[HSE06+BSE] SeO₂ [Pmc2₁, orthorhombic], uniaxial strain ε = +3% along [010]: binding energy of the lowest direct exciton = 1.295 eV, energy of the lowest bright exciton = 4.229 eV, refractive index at 589 nm with excitons = 2.111; vs measured: unstrained SeO2 (P42/mbc): refractive index 1.76 (at 589 nm)
[HSE06+BSE] LiAgTa₂O₆ [R3, rhombohedral]: binding energy of the lowest direct exciton = 0.392 eV, energy of the lowest bright exciton = 3.615 eV, refractive index at 589 nm with excitons = 2.305
[HSE06+BSE] La₂CN₂O₂ [P3̄m1, trigonal] (remark: doubtful): binding energy of the lowest direct exciton = 0.926 eV, refractive index at 589 nm with excitons = 2.050
[HSE06+BSE] CsBrI₆ [R3̄m, rhombohedral]: binding energy of the lowest direct exciton = 0.670 eV, energy of the lowest bright exciton = 1.544 eV, onset of strong absorption (10 per μm) = 1.485 eV
[HSE06+BSE] CaTiF₆ [Fm3̄m, cubic], -1% equibiaxial strain in (001): binding energy of the lowest direct exciton = 3.752 eV, energy of the lowest bright exciton = 4.578 eV, refractive index at 589 nm with excitons = 1.564
[HSE06+BSE] Cs₂AlBr₅ [P4/mmm, tetragonal]: binding energy of the lowest direct exciton = 1.115 eV, refractive index at 589 nm with excitons = 1.848
[HSE06+BSE] CaHgF₄ [P4/mmm, tetragonal]: binding energy of the lowest direct exciton = 1.373 eV, reflectance at 589 nm = 7.086 %, refractive index at 589 nm = 1.726
[HSE06+BSE] Sb2SSe2 [R3m], sheet, 1 layer: binding energy of the lowest direct exciton = 0.280 eV, energy of the lowest bright exciton = 1.380 eV
[HSE06+BSE] Ba₃MoO₆ [C2/m, monoclinic], +2% equibiaxial strain in (010): binding energy of the lowest direct exciton = 1.238 eV, energy of the lowest bright exciton = 2.880 eV
[HSE06+BSE] α-TeO2 [P41212], +2% biaxial strain in the (001) plane: binding energy of the lowest direct exciton = 0.495 eV, reflectance at 589 nm = 18.44 %, refractive index at 589 nm = 2.505; vs measured: unstrained TeO2 (P41212): refractive index 2.26 (at 633 nm)
[HSE06+BSE] trigonal LiNbO₃, sheared by +1.2% between the [0001] and [11̄00] axes: binding energy of the lowest direct exciton = 0.647 eV, energy of the lowest bright exciton = 4.585 eV, refractive index at 589 nm with excitons = 2.363; vs measured: unstrained LiNbO3 (R3c): refractive index 2.21 (at 1550 nm)
[HSE06+BSE] RaMnSO6 [P312], at 6 GPa: binding energy of the lowest direct exciton = 1.744 eV
[G0W0+BSE] CuSO₄ [I4̄, tetragonal]: binding energy of the lowest direct exciton = 4.333 eV, energy of the lowest bright exciton = 5.189 eV
[HSE06+BSE] tetragonal SrWO₄: binding energy of the lowest direct exciton = 1.792 eV, energy of the lowest bright exciton = 4.630 eV, refractive index at 589 nm with excitons = 1.969; vs measured: refractive index 1.8853 (scheelite, single crystal, at 589.3 nm, along c, minimum deviation prism)
[G0W0+BSE] AlSBr [P2₁/m, monoclinic]: binding energy of the lowest direct exciton = 0.792 eV, refractive index at 589 nm with excitons = 1.871
[HSE06+BSE] Cs₂PbCl₂Br₂ [I4/mmm, tetragonal] (remark: doubtful: the k-mesh, or the interpolation on it, may be too coarse): binding energy of the lowest direct exciton = 0.885 eV, energy of the lowest bright exciton = 2.401 eV
[HSE06+BSE] Rb₃SbF₆ [R3, rhombohedral], -1% equibiaxial strain in (0001): binding energy of the lowest direct exciton = 1.868 eV, energy of the lowest bright exciton = 3.794 eV, refractive index at 589 nm with excitons = 1.653
[HSE06+BSE] Ba₃SrNb₂O₉ [P3̄m1, trigonal], uniaxial strain ε = +2.4% along [112̄0]: binding energy of the lowest direct exciton = 0.712 eV, energy of the lowest bright exciton = 3.897 eV, refractive index at 589 nm with excitons = 2.208
[G0W0+BSE] Cs2SbF5 [Cmcm]: binding energy of the lowest direct exciton = 1.631 eV, energy of the lowest bright exciton = 6.273 eV, refractive index at 589 nm with excitons = 1.606
[G0W0+BSE] tetragonal SiS₂, +1.6% equibiaxial strain in (001): binding energy of the lowest direct exciton = 0.317 eV, energy of the lowest bright exciton = 4.652 eV, refractive index at 589 nm with excitons = 2.378
[HSE06+BSE] Ba₂LaTaO₆ [R3̄, rhombohedral], uniaxial strain ε = +2.4% along [11̄00] (remark: doubtful): binding energy of the lowest direct exciton = 0.625 eV, refractive index at 589 nm with excitons = 2.189
[HSE06+BSE] AlTaO4 [C2/c]: binding energy of the lowest direct exciton = 0.619 eV, energy of the lowest bright exciton = 4.415 eV, refractive index at 589 nm with excitons = 2.278
[HSE06+BSE] PbTiF₆ [Fm3̄m, cubic], at the lattice parameters of CaTiF₆: binding energy of the lowest direct exciton = 1.236 eV, refractive index at 589 nm with excitons = 1.835
[HSE06+BSE] double perovskite LiLa₂TaO₆ (remark: doubtful): binding energy of the lowest direct exciton = 0.841 eV, energy of the lowest bright exciton = 4.956 eV, refractive index at 589 nm with excitons = 2.187
[HSE06+BSE] AsOF [P2₁, monoclinic], under biaxial strain of +1% in the (010) plane, other dimensions fixed: binding energy of the lowest direct exciton = 1.281 eV, energy of the lowest bright exciton = 4.367 eV, refractive index at 589 nm with excitons = 1.940
[HSE06+BSE] NO2 [P-1], at 4 GPa: binding energy of the lowest direct exciton = 3.160 eV, energy of the lowest bright exciton = 3.168 eV
[HSE06+BSE] KRb₃SeSO₆ [P3m1, trigonal]: binding energy of the lowest direct exciton = 1.898 eV, energy of the lowest bright exciton = 4.074 eV, refractive index at 589 nm with excitons = 1.730
[HSE06+BSE] BaSrPbF₆ [Imm2, orthorhombic], uniaxial strain ε = +2% along [100]: binding energy of the lowest direct exciton = 1.521 eV, energy of the lowest bright exciton = 5.160 eV, refractive index at 589 nm with excitons = 1.715
[G0W0+BSE] NaHCl₂ [Pnnm, orthorhombic]: binding energy of the lowest direct exciton = 0.973 eV, energy of the lowest bright exciton = 7.340 eV, refractive index at 589 nm with excitons = 1.648
[HSE06+BSE] Li2BaTiO4 [I-42m], +1.5% uniaxial strain along [001], other dimensions held: binding energy of the lowest direct exciton = 1.590 eV, energy of the lowest bright exciton = 4.883 eV, refractive index at 589 nm with excitons = 2.017
[HSE06+BSE] FrAgSnCl₂F₄ [C2, monoclinic], under biaxial strain of +1.6% in the (001) plane, other dimensions fixed: binding energy of the lowest direct exciton = 2.167 eV
[HSE06+BSE] Ba3As2O8 [R-3m], on the lattice of Ba3Nb2O8: binding energy of the lowest direct exciton = 1.035 eV, refractive index at 589 nm with excitons = 1.882